[r²SCAN] NaLaEuH6 in P3: occupation n_4f per Eu atom = 6.9, occupied Eu 4f band center relative to the valence band maximum = -0.10 eV, occupation n_1s per H atom = 1.2, occupied H 1s band center relative to the valence band maximum = -4.00 eV
[r²SCAN] Mn2Co4Sn2C in I4/mmm: occupation n_3d per Mn atom = 5.7, normalized first moment of the occupied Mn 3d projected density of states about E_F = -2.51 eV, occupation n_3d per Co atom = 7.9, normalized first moment of the occupied Co 3d projected density of states about E_F = -1.92 eV, occupation n_5s per Sn atom = 1.4, normalized first moment of the occupied Sn 5s projected density of states about E_F = -8.58 eV
[r²SCAN] Ag2Au4Al in Cmmm: occupation n_4d per Ag atom = 9.9, normalized first moment of the occupied Ag 4d projected density of states about E_F = -4.53 eV, occupation n_5d per Au atom = 9.7, normalized first moment of the occupied Au 5d projected density of states about E_F = -4.85 eV, occupation n_3p per Al atom = 2.5, normalized first moment of the occupied Al 3p projected density of states about E_F = -5.27 eV
[r²SCAN] Ti2PdAuAl2 in P-6m2: occupation n_3p per Al atom = 2.6, normalized first moment of the occupied Al 3p projected density of states about E_F = -3.22 eV
[r²SCAN] Fe2Sc3B2N3 in I4/mmm: occupation n_2p per N atom = 4.2, normalized first moment of the occupied N 2p projected density of states about E_F = -4.43 eV
[r2SCAN+rVV10] C10H18Cu3N4O16P4 in P-1: occupation n_2p per C atom = 2.8, occupied C 2p band center relative to the valence band maximum = -5.34 eV, occupation n_3p per P atom = 1.3, occupied P 3p band center relative to the valence band maximum = -5.60 eV, occupation n_2p per O atom = 5.0, occupied O 2p band center relative to the valence band maximum = -3.50 eV
[r²SCAN] CaPdZn2Si in Imm2: occupation n_4d per Pd atom = 9.5, normalized first moment of the occupied Pd 4d projected density of states about E_F = -3.46 eV, occupation n_3d per Zn atom = 10, normalized first moment of the occupied Zn 3d projected density of states about E_F = -7.52 eV, occupation n_3p per Si atom = 3.8, normalized first moment of the occupied Si 3p projected density of states about E_F = -2.95 eV
[r²SCAN] Ca2AgSn3 in Cm: occupation n_4d per Ag atom = 9.8, normalized first moment of the occupied Ag 4d projected density of states about E_F = -5.24 eV, occupation n_5s per Sn atom = 1.6, normalized first moment of the occupied Sn 5s projected density of states about E_F = -7.49 eV, occupation n_5p per Sn atom = 3.2, normalized first moment of the occupied Sn 5p projected density of states about E_F = -2.78 eV
[r²SCAN] Ca3In2(SeO3)6 in R-3c: occupation n_2p per O atom = 4.9, occupied O 2p band center relative to the valence band maximum = -2.58 eV
[r2SCAN+U] K4PuF10 in C2/m: occupation n_3p per K atom = 6.0, occupied K 3p band center relative to the valence band maximum = -9.29 eV, occupation n_6d per Pu atom = 1.2, occupied Pu 6d band center relative to the valence band maximum = -2.64 eV, occupation n_5f per Pu atom = 4.4, occupied Pu 5f band center relative to the valence band maximum = -1.09 eV
[r²SCAN] Nd2Ir3Ge5 in Ibam: occupation n_5d per Nd atom = 2.3, normalized first moment of the occupied Nd 5d projected density of states about E_F = -2.87 eV, occupation n_5d per Ir atom = 8.1, normalized first moment of the occupied Ir 5d projected density of states about E_F = -3.20 eV, occupation n_4s per Ge atom = 1.4, normalized first moment of the occupied Ge 4s projected density of states about E_F = -9.26 eV
[r2SCAN+U] Sr2ScMoO6 in C2/m: occupation n_3d per Sc atom = 1.3, occupied Sc 3d band center relative to the valence band maximum = -4.05 eV, occupation n_4d per Mo atom = 3.5, occupied Mo 4d band center relative to the valence band maximum = -5.00 eV, occupation n_2p per O atom = 5.1, occupied O 2p band center relative to the valence band maximum = -3.53 eV
[r²SCAN] CaRuCu in Imma: occupation n_4d per Ru atom = 7.7, normalized first moment of the occupied Ru 4d projected density of states about E_F = -2.15 eV, occupation n_3d per Cu atom = 9.8, normalized first moment of the occupied Cu 3d projected density of states about E_F = -2.98 eV
[r²SCAN] NbPd4In in C2/m: occupation n_5p per In atom = 2.2, normalized first moment of the occupied In 5p projected density of states about E_F = -3.61 eV
[r2SCAN+rVV10] Hg2GeS in R3m: occupation n_5d per Hg atom = 10, occupied Hg 5d band center relative to the valence band maximum = -5.88 eV, occupation n_4s per Ge atom = 1.8, occupied Ge 4s band center relative to the valence band maximum = -7.14 eV, occupation n_4p per Ge atom = 2.1, occupation n_3p per S atom = 4.4
[r2SCAN+rVV10] Cs3Cu3As2 in R-3m: occupation n_4p per As atom = 4.5, occupied As 4p band center relative to the valence band maximum = -1.84 eV
[r²SCAN] RbVO(P2O7) in P21/c: occupation n_2p per O atom = 4.9, occupied O 2p band center relative to the valence band maximum = -2.81 eV
[r2SCAN+U+rVV10] Na2Mn2(C2O4)(SO3)2·2H2O in C2/c: occupation n_3d per Mn atom = 5.2, occupied Mn 3d band center relative to the valence band maximum = -2.24 eV, occupation n_1s per H atom = 0.4, occupied H 1s band center relative to the valence band maximum = -7.83 eV, occupation n_2p per C atom = 1.8, occupied C 2p band center relative to the valence band maximum = -7.60 eV
[r²SCAN] Sr2Cu2Al3 in C2/m: occupation n_3d per Cu atom = 9.7, normalized first moment of the occupied Cu 3d projected density of states about E_F = -3.59 eV, occupation n_3p per Al atom = 2.8, normalized first moment of the occupied Al 3p projected density of states about E_F = -2.69 eV
[r²SCAN] NbFe4Sn in F-43m: occupation n_5p per Sn atom = 3.2, normalized first moment of the occupied Sn 5p projected density of states about E_F = -3.90 eV
[r²SCAN] La6Co2Zn in Immm: occupation n_3d per Zn atom = 9.9, normalized first moment of the occupied Zn 3d projected density of states about E_F = -6.98 eV
[r²SCAN] Rb3KZn2F9 in P-3m1: occupation n_4p per Rb atom = 6.0, normalized first moment of the occupied Rb 4p projected density of states about E_F = -7.69 eV, occupation n_3p per K atom = 6.0, normalized first moment of the occupied K 3p projected density of states about E_F = -9.90 eV, occupation n_3d per Zn atom = 9.8, normalized first moment of the occupied Zn 3d projected density of states about E_F = -4.07 eV
[r²SCAN] Y2Pt4CuAs3 in P-4m2: occupation n_4s per As atom = 1.6, normalized first moment of the occupied As 4s projected density of states about E_F = -12.46 eV, occupation n_4p per As atom = 3.6, normalized first moment of the occupied As 4p projected density of states about E_F = -4.97 eV
[r²SCAN] PbCdOCl2 in P21/c: occupation n_6s per Pb atom = 1.9, occupied Pb 6s band center relative to the valence band maximum = -5.33 eV, occupation n_6p per Pb atom = 1.0, occupied Pb 6p band center relative to the valence band maximum = -2.04 eV, occupation n_4d per Cd atom = 10, occupied Cd 4d band center relative to the valence band maximum = -6.66 eV